Simulation summary

crystal	symmetry	functional	magnetic moment [μB per formula unit]
Bi1 F6 Rb3	R3	r2SCAN	0.00
F3 Hg3 O2 Tl1	Cm	PBE	0.00